Computed values

Task: estimate the r²SCAN result for BiO<sub>4</sub>Ru [P2<sub>1</sub>/c].
Answer: O 2p orbital occupancy per atom 4.9 and mean energy of the filled oxygen 2p states measured from the valence band edge -3.66 eV

Q: What does r²SCAN give for AsCaFRu [P4/nmm]?
A: The Ru 4d orbital occupancy per atom is 7.5, the E<sub>F</sub>-referenced center of mass of the occupied Ru 4d partial DOS is -2.41 eV, the As 4s orbital occupancy per atom is 1.6, the E<sub>F</sub>-referenced center of mass of the occupied As 4s partial DOS is -11.68 eV, the As 4p orbital occupancy per atom is 3.7 and the E<sub>F</sub>-referenced center of mass of the occupied As 4p partial DOS is -3.90 eV.

Task: estimate the r²SCAN result for CuGa<sub>3</sub>Zn [C2/m].
Answer: Cu 3d orbital occupancy per atom 9.7, E<sub>F</sub>-referenced center of mass of the occupied Cu 3d partial DOS -3.90 eV, Zn 3d orbital occupancy per atom 10, E<sub>F</sub>-referenced center of mass of the occupied Zn 3d partial DOS -7.66 eV, Ga 4s orbital occupancy per atom 1.2 and E<sub>F</sub>-referenced center of mass of the occupied Ga 4s partial DOS -6.11 eV

Q: What does r²SCAN give for CsAsOF4 [P21/c]?
A: The O 2p orbital occupancy per atom is 4.9, the mean energy of the filled oxygen 2p states measured from the valence band edge is -1.76 eV, the F 2p orbital occupancy per atom is 5.6 and the mean energy of the filled fluorine 2p states measured from the valence band edge is -2.97 eV.

Q: What does r²SCAN give for S<sub>2</sub>Sc<sub>9</sub> [Cmc2<sub>1</sub>]?
A: The Sc 3d orbital occupancy per atom is 1.9, the E<sub>F</sub>-referenced center of mass of the occupied Sc 3d partial DOS is -0.98 eV, the S 3p orbital occupancy per atom is 4.8 and the E<sub>F</sub>-referenced center of mass of the occupied S 3p partial DOS is -5.28 eV.

Task: estimate the r²SCAN result for Ga<sub>5</sub>Y<sub>2</sub>Zn [I4mm].
Answer: Ga 4p orbital occupancy per atom 2.1 and E<sub>F</sub>-referenced center of mass of the occupied Ga 4p partial DOS -3.17 eV

Q: What does r²SCAN give for B<sub>4</sub>MgPt<sub>12</sub> [Im-3]?
A: The Pt 5d orbital occupancy per atom is 9.0, the E<sub>F</sub>-referenced center of mass of the occupied Pt 5d partial DOS is -3.21 eV, the B 2p orbital occupancy per atom is 2.6 and the E<sub>F</sub>-referenced center of mass of the occupied B 2p partial DOS is -5.56 eV.

Task: estimate the r2SCAN+U result for Cl<sub>6</sub>MnNpTl [P-31c].
Answer: Np 5f orbital occupancy per atom 4.2, mean energy of the filled neptunium 5f states measured from the valence band edge -0.19 eV, Cl 3p orbital occupancy per atom 5.5 and mean energy of the filled chlorine 3p states measured from the valence band edge -3.09 eV

Task: estimate the r2SCAN+rVV10 result for As<sub>3</sub>La<sub>2</sub>Y [I4/mmm].
Answer: La 5d orbital occupancy per atom 2.0, La 4f orbital occupancy per atom 0.2, E<sub>F</sub>-referenced center of mass of the occupied La 4f partial DOS -1.29 eV, Y 4d orbital occupancy per atom 1.8, As 4s orbital occupancy per atom 1.6 and E<sub>F</sub>-referenced center of mass of the occupied As 4s partial DOS -9.75 eV

Task: estimate the r²SCAN result for Ga<sub>6</sub>In [P4/nbm].
Answer: Ga 4p orbital occupancy per atom 1.9 and E<sub>F</sub>-referenced center of mass of the occupied Ga 4p partial DOS -3.98 eV

Task: estimate the r²SCAN result for N<sub>3</sub>NpPu<sub>2</sub> [Immm].
Answer: Np 6d orbital occupancy per atom 1.8, E<sub>F</sub>-referenced center of mass of the occupied Np 6d partial DOS -3.10 eV, Np 5f orbital occupancy per atom 3.8, E<sub>F</sub>-referenced center of mass of the occupied Np 5f partial DOS -1.22 eV, Pu 6d orbital occupancy per atom 1.7 and E<sub>F</sub>-referenced center of mass of the occupied Pu 6d partial DOS -2.92 eV

Q: What does r²SCAN give for RhRuY<sub>3</sub> [P2<sub>1</sub>/c]?
A: The Y 4d orbital occupancy per atom is 1.9, the E<sub>F</sub>-referenced center of mass of the occupied Y 4d partial DOS is -2.05 eV, the Ru 4d orbital occupancy per atom is 7.6, the E<sub>F</sub>-referenced center of mass of the occupied Ru 4d partial DOS is -1.85 eV, the Rh 4d orbital occupancy per atom is 8.5 and the E<sub>F</sub>-referenced center of mass of the occupied Rh 4d partial DOS is -2.38 eV.

Q: What does r2SCAN+rVV10 give for BPSe<sub>4</sub> [I222]?
A: The B 2p orbital occupancy per atom is 2.3, the P 3p orbital occupancy per atom is 2.9, the Se 4p orbital occupancy per atom is 4.2 and the mean energy of the filled selenium 4p states measured from the valence band edge is -2.84 eV.

Task: estimate the r²SCAN result for BaZrO3 [R-3].
Answer: Ba 5p orbital occupancy per atom 5.9, mean energy of the filled barium 5p states measured from the valence band edge -10.49 eV, Zr 4d orbital occupancy per atom 1.8, mean energy of the filled zirconium 4d states measured from the valence band edge -2.44 eV, O 2p orbital occupancy per atom 5.1 and mean energy of the filled oxygen 2p states measured from the valence band edge -1.48 eV

Q: What does r2SCAN+rVV10 give for Hf<sub>2</sub>La<sub>2</sub>O<sub>5</sub>Te<sub>2</sub> [I4/mmm]?
A: The La 5d orbital occupancy per atom is 1.6, the mean energy of the filled lanthanum 5d states measured from the valence band edge is -3.51 eV, the La 4f orbital occupancy per atom is 0.2, the mean energy of the filled lanthanum 4f states measured from the valence band edge is -2.41 eV, the Hf 5d orbital occupancy per atom is 1.7 and the mean energy of the filled hafnium 5d states measured from the valence band edge is -5.53 eV.

Q: What does r²SCAN give for AgZn2In [Cm]?
A: The Ag 4d orbital occupancy per atom is 9.8, the E<sub>F</sub>-referenced center of mass of the occupied Ag 4d partial DOS is -5.32 eV, the Zn 3d orbital occupancy per atom is 10, the E<sub>F</sub>-referenced center of mass of the occupied Zn 3d partial DOS is -7.73 eV, the In 5s orbital occupancy per atom is 1.6 and the E<sub>F</sub>-referenced center of mass of the occupied In 5s partial DOS is -5.69 eV.

Q: What does r²SCAN give for Ba<sub>2</sub>N<sub>3</sub>Ru [Cmce]?
A: The Ba 5p orbital occupancy per atom is 5.9, the E<sub>F</sub>-referenced center of mass of the occupied Ba 5p partial DOS is -13.48 eV, the Ru 4d orbital occupancy per atom is 6.0, the E<sub>F</sub>-referenced center of mass of the occupied Ru 4d partial DOS is -4.81 eV, the N 2p orbital occupancy per atom is 4.2 and the E<sub>F</sub>-referenced center of mass of the occupied N 2p partial DOS is -3.79 eV.

Q: What does r²SCAN give for K3NpO4(OH)2 [Pccn]?
A: The O 2p orbital occupancy per atom is 4.7, the mean energy of the filled oxygen 2p states measured from the valence band edge is -1.92 eV, the H 1s orbital occupancy per atom is 0.3 and the mean energy of the filled hydrogen 1s states measured from the valence band edge is -4.93 eV.

Q: What does r²SCAN give for Na3Np2VN6 [C2/m]?
A: The Np 6d orbital occupancy per atom is 1.8, the mean energy of the filled neptunium 6d states measured from the valence band edge is -3.94 eV, the Np 5f orbital occupancy per atom is 3.7, the mean energy of the filled neptunium 5f states measured from the valence band edge is -1.85 eV, the V 3d orbital occupancy per atom is 3.2 and the mean energy of the filled vanadium 3d states measured from the valence band edge is -2.36 eV.

Task: estimate the r2SCAN+rVV10 result for Cl<sub>4</sub>H<sub>2</sub>LaPu [P-6m2].
Answer: La 5d orbital occupancy per atom 1.7, La 4f orbital occupancy per atom 0.2, mean energy of the filled lanthanum 4f states measured from the valence band edge -3.03 eV, Pu 6d orbital occupancy per atom 1.9, Pu 5f orbital occupancy per atom 5.2 and mean energy of the filled plutonium 5f states measured from the valence band edge -0.67 eV

Task: estimate the r2SCAN+rVV10 result for Sr6Bi2AsP [P21/c].
Answer: Bi 6s orbital occupancy per atom 1.8, mean energy of the filled bismuth 6s states measured from the valence band edge -9.45 eV, Bi 6p orbital occupancy per atom 4.9, mean energy of the filled bismuth 6p states measured from the valence band edge -0.83 eV, As 4s orbital occupancy per atom 1.8 and mean energy of the filled arsenic 4s states measured from the valence band edge -9.09 eV

Q: What does r²SCAN give for K2ZrTe3O12 [R-3m]?
A: The K 3p orbital occupancy per atom is 6.0, the mean energy of the filled potassium 3p states measured from the valence band edge is -11.70 eV, the Zr 4d orbital occupancy per atom is 1.8, the mean energy of the filled zirconium 4d states measured from the valence band edge is -3.05 eV, the Te 5s orbital occupancy per atom is 0.6 and the mean energy of the filled tellurium 5s states measured from the valence band edge is -9.65 eV.

Task: estimate the r2SCAN+rVV10 result for I<sub>4</sub>SnTl<sub>2</sub> [Cmmm].
Answer: Tl 6s orbital occupancy per atom 2.0, mean energy of the filled thallium 6s states measured from the valence band edge -4.32 eV, Tl 6p orbital occupancy per atom 1.0, Sn 5s orbital occupancy per atom 2.0, mean energy of the filled tin 5s states measured from the valence band edge -5.53 eV and Sn 5p orbital occupancy per atom 1.6

Task: estimate the r2SCAN+rVV10 result for Cs<sub>2</sub>Po<sub>3</sub>Th [C2/m].
Answer: Cs 5p orbital occupancy per atom 6.0, mean energy of the filled cesium 5p states measured from the valence band edge -8.35 eV, Th 6d orbital occupancy per atom 2.3, mean energy of the filled thorium 6d states measured from the valence band edge -1.72 eV, Th 5f orbital occupancy per atom 0.6 and mean energy of the filled thorium 5f states measured from the valence band edge -0.46 eV

Task: estimate the r²SCAN result for Ga<sub>4</sub>Ru<sub>5</sub>Sc [P4/mmm].
Answer: Ga 4p orbital occupancy per atom 2.0 and E<sub>F</sub>-referenced center of mass of the occupied Ga 4p partial DOS -3.80 eV

Task: estimate the r²SCAN result for Ba<sub>3</sub>O<sub>9</sub>Os<sub>2</sub>Zr [P6<sub>3</sub>/mmc].
Answer: Ba 5p orbital occupancy per atom 5.9, E<sub>F</sub>-referenced center of mass of the occupied Ba 5p partial DOS -12.99 eV, Zr 4d orbital occupancy per atom 1.9, E<sub>F</sub>-referenced center of mass of the occupied Zr 4d partial DOS -5.16 eV, Os 5d orbital occupancy per atom 5.6 and E<sub>F</sub>-referenced center of mass of the occupied Os 5d partial DOS -4.27 eV

Task: estimate the r²SCAN result for FeLaNi<sub>2</sub> [R-3m].
Answer: La 5d orbital occupancy per atom 2.3, E<sub>F</sub>-referenced center of mass of the occupied La 5d partial DOS -2.28 eV, La 4f orbital occupancy per atom 0.2, E<sub>F</sub>-referenced center of mass of the occupied La 4f partial DOS -1.75 eV, Fe 3d orbital occupancy per atom 6.6 and E<sub>F</sub>-referenced center of mass of the occupied Fe 3d partial DOS -2.93 eV

Q: What does r²SCAN give for Ag<sub>2</sub>ScSi<sub>2</sub> [I4/mmm]?
A: The Sc 3d orbital occupancy per atom is 1.9, the E<sub>F</sub>-referenced center of mass of the occupied Sc 3d partial DOS is -2.16 eV, the Ag 4d orbital occupancy per atom is 9.7, the E<sub>F</sub>-referenced center of mass of the occupied Ag 4d partial DOS is -6.02 eV, the Si 3p orbital occupancy per atom is 3.4 and the E<sub>F</sub>-referenced center of mass of the occupied Si 3p partial DOS is -3.89 eV.

Q: What does r²SCAN give for In<sub>5</sub>Y<sub>3</sub> [Cmmm]?
A: The Y 4d orbital occupancy per atom is 2.2, the E<sub>F</sub>-referenced center of mass of the occupied Y 4d partial DOS is -1.97 eV, the In 5s orbital occupancy per atom is 1.1, the E<sub>F</sub>-referenced center of mass of the occupied In 5s partial DOS is -5.55 eV, the In 5p orbital occupancy per atom is 2.1 and the E<sub>F</sub>-referenced center of mass of the occupied In 5p partial DOS is -2.58 eV.

Q: What does r²SCAN give for In<sub>2</sub>Ti<sub>9</sub>Zn [P4/mmm]?
A: The Ti 3d orbital occupancy per atom is 2.9, the E<sub>F</sub>-referenced center of mass of the occupied Ti 3d partial DOS is -1.43 eV, the Zn 3d orbital occupancy per atom is 9.9, the E<sub>F</sub>-referenced center of mass of the occupied Zn 3d partial DOS is -6.98 eV, the In 5s orbital occupancy per atom is 1.2 and the E<sub>F</sub>-referenced center of mass of the occupied In 5s partial DOS is -6.40 eV.

Task: estimate the r²SCAN result for AlCrNiRu [F-43m].
Answer: Al 3p orbital occupancy per atom 2.4 and E<sub>F</sub>-referenced center of mass of the occupied Al 3p partial DOS -3.90 eV

Q: What does r²SCAN give for CaGe<sub>2</sub>PdRh [I-4m2]?
A: The Ge 4p orbital occupancy per atom is 3.1 and the E<sub>F</sub>-referenced center of mass of the occupied Ge 4p partial DOS is -3.61 eV.